## ilmenite-type ZnTiO3 (space group R-3)
harmonic phonons in HSE06 (as a correction to r²SCAN's) results
mean phonon frequency by HSE06: 364 cm⁻¹
zero-point energy by HSE06: 67.7 meV per atom
lowest phonon among the waves that double the cell (negative if imaginary) by HSE06: 83 cm⁻¹
top of the phonon spectrum by HSE06: 781 cm⁻¹
root-mean-square displacement of Ti along one axis at 0 K by HSE06: 0.0387 Å
mean force constant of Ti by HSE06: 384 N/m